Computed values

Measurements on BiMnO3 (perovskite) find a Curie temperature of 103 K (prepared at 40 kbar and 700 C). We ran r2SCAN+U fit to orders, Monte Carlo on bismuth manganese trioxide (P2<sub>1</sub>/c) (transition: Curie) and found that its Curie temperature from energy mapping is 421 K.